Calculated properties

When Zn2STe (P3m1) is calculated with DFT-PBEsol, the unit cell volume is 281.4 Å³, the number of formula units Z is 3 and the volume per atom is 23.45 Å³.
We ran DFT (r2SCAN) on orthorhombic Pd6Zn5As (#71) and found that its cell volume (24 atoms) is 342.5 Å³ and its volume per atom is 14.27 Å³.
We ran r2SCAN-L on trigonal TiAgAl3 (#156) and found that its unit cell volume is 90.26 Å³ and its number of formula units Z is 1.
We ran PET-MAD-S 1.6 (machine-learned potential) on chalcopyrite AgGaSe2 (I-42d) and found that its unit cell volume (16 atoms) is 397.9 Å³.
We ran DFT (LDA) on TiAlC2 (P4/mmm) and found that its volume of the unit cell (4 atoms) is 38.43 Å³.
We ran hybrid DFT (HSE06) on monoclinic NbSbO4 (#14) and found that its cell volume (Z = 4) is 328.6 Å³ and its volume per atom is 13.69 Å³.
We ran r2SCAN+rVV10 on TlSe-type InGaTe2 and found that its unit-cell volume is 477.0 Å³ and its number of formula units Z is 4.
We ran DFT (r2SCAN) on stumpflite (PtSb) and found that its cell volume V (4 atoms) is 83.52 Å³.
When monoclinic Li2CuNiF6 (#14) is calculated with r2SCAN+U, the volume of the conventional unit cell (20 atoms) is 201.2 Å³.
We ran DFT (r2SCAN) on tetragonal IrPt2 (#139) and found that its unit cell volume (6 atoms) is 89.63 Å³ and its volume per atom is 14.94 Å³.
When rhombohedral ordered PbCdS1.5Se0.5 (#166) is calculated with DFT (LDA), the unit cell volume (hexagonal axes) is 539.7 Å³ and the number of atoms in the cell is 24.
When rhombohedral BaBiSeS (#160) is calculated with DFT-PBEsol, the cell volume (hexagonal axes, 12 atoms) is 349.5 Å³.